Simulation summary

With r²SCAN+rVV10, we obtain for C9H5Cl3N2O in P21/c an O-site Vzz of 16.5 ×10²¹ V/m², an EFG asymmetry parameter η at the O site of 0.21, an O quadrupolar coupling constant CQ (absolute value) of 10.2 MHz and a frequency of the uppermost O NQR line of 3.04 MHz.
Calculations on Ca_i diffusion in gallium phosphide GaP (+2 charge state) with HSE06 hybrid DFT yield an activation energy for 3D migration of 1.60 eV.
Calculations on Co2Al in Cmcm with r2SCAN meta-GGA yield a magnetization M of 1.0 μB/atom.
With r²SCAN with HSE06 band edges, we obtain for a v_O center in Sn2O(SO4) in P-42_1c, No. 114 (8e site, x = 0.16, y = 0.72, z = 0.01, in the growth limit that most favours the defect) (remark: further charges may be stable; From another starting structure this defect rearranged the whole cell, so a lower form exists, its energies are upper limits, and its levels may be wrong) a formation energy (charge +1, Fermi level at VBM) of 0.41 eV and a formation energy (charge 0, Fermi level at VBM) of 0.95 eV.